We ran r2SCAN meta-GGA on KLiGa2H8 [R-3, no. 148] and found that its dNN(Ga–H) is 1.58 Å, its dNN(Li–H) is 2.02 Å and its dNN(K–H) is 2.85 Å.
When CsGe3TaO9 [P-6c2, no. 188] is calculated with r2SCAN meta-GGA, the dNN(Ge–O) is 1.73 Å, the dNN(Ta–O) is 1.97 Å and the dNN(Cs–O) is 3.10 Å.
We ran r2SCAN+rVV10 on CsBeUSe3 [Cmcm, no. 63] and found that its dNN(Be–Se) is 2.22 Å, its dNN(U–Se) is 2.89 Å and its dNN(Cs–Se) is 3.60 Å.
When Ho2ZrS5 [Pnma, no. 62] is calculated with r2SCAN meta-GGA, the dNN(Zr–S) is 2.52 Å and the dNN(Ho–S) is 2.78 Å.
We ran r2SCAN meta-GGA on Fe6PdPt [Cmmm, no. 65] and found that its minimum Fe–Fe interatomic distance is 2.57 Å, its dNN(Fe–Pd) is 2.57 Å and its dNN(Fe–Pt) is 2.57 Å.
When MgTiNiRh [F-43m, no. 216] is calculated with r2SCAN meta-GGA, the dNN(Mg–Ni) is 2.63 Å, the dNN(Mg–Rh) is 2.63 Å and the dNN(Ti–Ni) is 2.63 Å.
When HgCd3Br8 [R-3m, no. 166] is calculated with r2SCAN+rVV10, the dNN(Cd–Br) is 2.78 Å and the dNN(Hg–Br) is 2.82 Å.
We ran r2SCAN+rVV10 on K3BiP2S8 [P212121, no. 19] and found that its dNN(P–S) is 1.99 Å, its dNN(Bi–S) is 2.70 Å and its dNN(K–S) is 3.05 Å.
When CaPd3V4O12 [R-3, no. 148] is calculated with r2SCAN+U, the dNN(V–O) is 1.88 Å, the dNN(Pd–O) is 2.03 Å and the dNN(Ca–O) is 2.54 Å.
We ran r2SCAN+U on monoclinic tungsten(IV) oxide and found that its dNN(W–O) is 1.99 Å.
We ran r2SCAN meta-GGA on Au6GaAl [I4/mmm, no. 139] and found that its minimum Au–Au interatomic distance is 2.71 Å, its dNN(Au–Al) is 2.74 Å and its dNN(Au–Ga) is 2.83 Å.
We ran r2SCAN meta-GGA on Ca2LuSe3 [P-3m1, no. 164] and found that its dNN(Lu–Se) is 2.84 Å and its dNN(Ca–Se) is 2.92 Å.
When beta-nickel diphosphate is calculated with r2SCAN+U, the dNN(P–O) is 1.52 Å and the dNN(Ni–O) is 2.03 Å.
We ran r2SCAN meta-GGA on Sc3Ru2Ge3 [Cmcm] and found that its dNN(Ru–Ge) is 2.39 Å and its dNN(Sc–Ge) is 2.78 Å.
When Rb5Tc2O6 [C2/c, no. 15] is calculated with r2SCAN meta-GGA, the dNN(Tc–O) is 1.85 Å and the dNN(Rb–O) is 2.81 Å.
When TiMo4Cr [C2/m] is calculated with r2SCAN meta-GGA, the minimum Mo–Mo interatomic distance is 2.65 Å, the dNN(Mo–Cr) is 2.66 Å and the dNN(Ti–Cr) is 2.69 Å.